- TlBiCdSe<sub>3</sub> (thallium bismuth cadmium selenide) (space group P2<sub>1</sub>/m): r2SCAN+rVV10 field gradient Vzz (Tl) 6.47 ×10²¹ V/m², field gradient's asymmetry (Tl) 0.21, field gradient Vzz (Bi) -8.89 ×10²¹ V/m², field gradient's asymmetry (Bi) 0.02, quadrupole coupling size (Bi) 90.7 MHz, highest NQR line (Bi) 15.1 MHz
- ErAsSe (space group Pnma): r²SCAN field gradient Vzz (As) -31.9 ×10²¹ V/m², field gradient's asymmetry (As) 0.19, quadrupole coupling size (As) 240 MHz, highest NQR line (As) 121 MHz, field gradient Vzz (Se) -3.99 ×10²¹ V/m², field gradient's asymmetry (Se) 0.28
- Mn2RhN (space group R-3m): r²SCAN field gradient Vzz (Mn) -2.64 ×10²¹ V/m², field gradient's asymmetry (Mn) 0.18, quadrupole coupling size (Mn) 21.0 MHz, highest NQR line (Mn) 6.27 MHz, field gradient Vzz (Rh) 1.45 ×10²¹ V/m², field gradient's asymmetry (Rh) 0.05
- Rb<sub>2</sub>CdAsH (space group P2<sub>1</sub>/m): r2SCAN+rVV10 field gradient Vzz (H) 0.45 ×10²¹ V/m², field gradient's asymmetry (H) 0.07, quadrupole coupling size (H) 0.031 MHz, highest NQR line (H) 0.024 MHz
- UHICl (space group R3m): r2SCAN+rVV10 field gradient Vzz (H) -0.41 ×10²¹ V/m², field gradient's asymmetry (H) 0.08, quadrupole coupling size (H) 0.028 MHz, highest NQR line (H) 0.022 MHz, field gradient Vzz (I) 9.32 ×10²¹ V/m², field gradient's asymmetry (I) 0.01
- Cs3BiSb2O6 (space group P-3m1): r²SCAN field gradient Vzz (Bi) 5.13 ×10²¹ V/m², field gradient's asymmetry (Bi) 0.00, quadrupole coupling size (Bi) 52.3 MHz, highest NQR line (Bi) 8.72 MHz, field gradient Vzz (Sb) -28.3 ×10²¹ V/m², field gradient's asymmetry (Sb) 0.00
- IrIn<sub>3</sub>F (iridium indium fluoride) (space group Cmmm): r2SCAN+rVV10 field gradient Vzz (F) 4.38 ×10²¹ V/m², field gradient's asymmetry (F) 0.03
- SrCrF<sub>5</sub> (strontium chromium fluoride) (space group C2/c): r2SCAN+U field gradient Vzz (Sr) -3.00 ×10²¹ V/m², field gradient's asymmetry (Sr) 0.81, quadrupole coupling size (Sr) 22.1 MHz, highest NQR line (Sr) 3.48 MHz, field gradient Vzz (Cr) 6.27 ×10²¹ V/m², field gradient's asymmetry (Cr) 0.91
- CuGa4 (space group Cmmm): r²SCAN field gradient Vzz (Cu) 0.35 ×10²¹ V/m², field gradient's asymmetry (Cu) 0.48, quadrupole coupling size (Cu) 1.88 MHz, highest NQR line (Cu) 0.974 MHz, field gradient Vzz (Ga) -3.58 ×10²¹ V/m², field gradient's asymmetry (Ga) 0.43
- intermetallic MnGa<sub>3</sub> (space group Pnma): r²SCAN field gradient Vzz (Mn) 3.00 ×10²¹ V/m², field gradient's asymmetry (Mn) 0.12, quadrupole coupling size (Mn) 23.9 MHz, highest NQR line (Mn) 7.16 MHz
- LaYRh4In2 (space group P-6m2): r²SCAN field gradient Vzz (In) 13.3 ×10²¹ V/m², field gradient's asymmetry (In) 0.00, quadrupole coupling size (In) 249 MHz, highest NQR line (In) 41.5 MHz
- BaAg<sub>2</sub>GeSe<sub>2</sub>S<sub>2</sub> (space group C2): r2SCAN+rVV10 field gradient Vzz (S) 12.6 ×10²¹ V/m², field gradient's asymmetry (S) 0.68, quadrupole coupling size (S) 21.2 MHz, highest NQR line (S) 11.4 MHz
- LuPd<sub>5</sub>As (lutetium palladium arsenide) (space group P4/mmm): r²SCAN field gradient Vzz (Lu) -0.54 ×10²¹ V/m², field gradient's asymmetry (Lu) 0.00, quadrupole coupling size (Lu) 45.9 MHz, highest NQR line (Lu) 9.84 MHz, field gradient Vzz (As) 3.07 ×10²¹ V/m², field gradient's asymmetry (As) 0.00
- ordered SrIr<sub>2</sub>Sn<sub>0.5</sub>Ge<sub>1.5</sub> (space group P-4m2): r²SCAN field gradient Vzz (Sr) 2.52 ×10²¹ V/m², field gradient's asymmetry (Sr) 0.19, quadrupole coupling size (Sr) 18.6 MHz, highest NQR line (Sr) 3.09 MHz, field gradient Vzz (Sn) -12.4 ×10²¹ V/m², field gradient's asymmetry (Sn) 0.00
- KNaOsCl<sub>6</sub> (potassium sodium osmium chloride) (space group P312): r2SCAN+rVV10 field gradient Vzz (K) -0.67 ×10²¹ V/m², field gradient's asymmetry (K) 0.26, quadrupole coupling size (K) 0.973 MHz, highest NQR line (K) 0.492 MHz, field gradient Vzz (Na) 0.43 ×10²¹ V/m², field gradient's asymmetry (Na) 0.23
- BaLa<sub>3</sub>Mn<sub>4</sub>O<sub>10</sub> (barium lanthanum manganese oxide) (space group Cc): r2SCAN+U field gradient Vzz (Ba) -7.61 ×10²¹ V/m², field gradient's asymmetry (Ba) 0.97, quadrupole coupling size (Ba) 43.4 MHz, highest NQR line (Ba) 24.9 MHz
- Ba<sub>3</sub>YIr<sub>2</sub>O<sub>9</sub> (barium yttrium iridium oxide) (space group P6<sub>3</sub>/mmc): r²SCAN field gradient Vzz (Y) 0.72 ×10²¹ V/m², field gradient's asymmetry (Y) 0.00
- KNaPuSe<sub>3</sub> (potassium sodium plutonium selenide) (space group P2<sub>1</sub>/m): r2SCAN+rVV10 field gradient Vzz (K) -1.42 ×10²¹ V/m², field gradient's asymmetry (K) 0.29, quadrupole coupling size (K) 2.07 MHz, highest NQR line (K) 1.05 MHz, field gradient Vzz (Na) -0.104 ×10²¹ V/m², field gradient's asymmetry (Na) 0.84
- intermetallic MgZr<sub>2</sub>Ti (space group P4/mmm): r²SCAN field gradient Vzz (Mg) -1.65 ×10²¹ V/m², field gradient's asymmetry (Mg) 0.00, quadrupole coupling size (Mg) 7.92 MHz, highest NQR line (Mg) 2.38 MHz, field gradient Vzz (Zr) -3.88 ×10²¹ V/m², field gradient's asymmetry (Zr) 0.00
- Y<sub>2</sub>MnPdC (yttrium manganese palladium carbide) (space group P4/mmm): r²SCAN field gradient Vzz (Y) -18.5 ×10²¹ V/m², field gradient's asymmetry (Y) 0.09, field gradient Vzz (Mn) -20.1 ×10²¹ V/m², field gradient's asymmetry (Mn) 0.00, quadrupole coupling size (Mn) 161 MHz, highest NQR line (Mn) 48.2 MHz
- SbNSe (space group P21/c): r2SCAN+rVV10 field gradient Vzz (Sb) -27.2 ×10²¹ V/m², field gradient's asymmetry (Sb) 0.63, quadrupole coupling size (Sb) 357 MHz, highest NQR line (Sb) 101 MHz, field gradient Vzz (N) -11.4 ×10²¹ V/m², field gradient's asymmetry (N) 0.01
- CaCu3Mn2Ru2O12 (space group C2/m): r2SCAN+U field gradient Vzz (Ca) -0.48 ×10²¹ V/m², field gradient's asymmetry (Ca) 0.00, quadrupole coupling size (Ca) 0.478 MHz, highest NQR line (Ca) 0.102 MHz, field gradient Vzz (Mn) -2.72 ×10²¹ V/m², field gradient's asymmetry (Mn) 0.67
- Mn3RhAs4 (space group P2/m): r²SCAN field gradient Vzz (Rh) -1.29 ×10²¹ V/m², field gradient's asymmetry (Rh) 0.84
- intermetallic CaAg<sub>2</sub>Al (space group R-3m): r²SCAN field gradient Vzz (Ca) -1.68 ×10²¹ V/m², field gradient's asymmetry (Ca) 0.00, quadrupole coupling size (Ca) 1.66 MHz, highest NQR line (Ca) 0.355 MHz, field gradient Vzz (Ag) 11.6 ×10²¹ V/m², field gradient's asymmetry (Ag) 0.00
- CaICl<sub>2</sub> (space group P-1): r2SCAN+rVV10 field gradient Vzz (Ca) 1.48 ×10²¹ V/m², field gradient's asymmetry (Ca) 0.04, quadrupole coupling size (Ca) 1.46 MHz, highest NQR line (Ca) 0.313 MHz, field gradient Vzz (I) 145 ×10²¹ V/m², field gradient's asymmetry (I) 0.02
- MnSnF<sub>6</sub> (manganese tin fluoride) (space group R-3): r2SCAN+U field gradient Vzz (F) 13.0 ×10²¹ V/m², field gradient's asymmetry (F) 0.16
- intermetallic Ti<sub>6</sub>PdZn (space group Pm-3): r²SCAN field gradient Vzz (Ti) 4.38 ×10²¹ V/m², field gradient's asymmetry (Ti) 0.46, quadrupole coupling size (Ti) 26.2 MHz, highest NQR line (Ti) 5.49 MHz, field gradient Vzz (Pd) -0.04 ×10²¹ V/m², field gradient Vzz (Zn) -0.06 ×10²¹ V/m²
- intermetallic Hf<sub>3</sub>RuPd<sub>2</sub> (space group P4/mmm): r²SCAN field gradient Vzz (Ru) -1.24 ×10²¹ V/m², field gradient's asymmetry (Ru) 0.00, quadrupole coupling size (Ru) 13.8 MHz, highest NQR line (Ru) 4.15 MHz
- intermetallic Mn<sub>3</sub>Ni<sub>12</sub>Sn (space group P4/mmm): r²SCAN field gradient Vzz (Sn) 1.74 ×10²¹ V/m², field gradient's asymmetry (Sn) 0.00
- intermetallic Y<sub>10</sub>Ga<sub>3</sub>Bi<sub>3</sub> (space group P-62m): r²SCAN field gradient Vzz (Ga) 6.11 ×10²¹ V/m², field gradient's asymmetry (Ga) 0.27, quadrupole coupling size (Ga) 25.2 MHz, highest NQR line (Ga) 12.8 MHz, field gradient Vzz (Bi) 24.6 ×10²¹ V/m², field gradient's asymmetry (Bi) 0.38
- intermetallic Mg<sub>3</sub>Au<sub>2</sub>Bi (space group P4/mmm): r²SCAN field gradient Vzz (Bi) -28.1 ×10²¹ V/m², field gradient's asymmetry (Bi) 0.00, quadrupole coupling size (Bi) 287 MHz, highest NQR line (Bi) 47.9 MHz
- Ca<sub>2</sub>V(HPO<sub>4</sub>)<sub>2</sub>(PO<sub>4</sub>)·H<sub>2</sub>O (space group C2/c): r2SCAN+U field gradient Vzz (Ca) -5.23 ×10²¹ V/m², field gradient's asymmetry (Ca) 0.25, quadrupole coupling size (Ca) 5.16 MHz, highest NQR line (Ca) 1.10 MHz, field gradient Vzz (V) -8.10 ×10²¹ V/m², field gradient's asymmetry (V) 0.60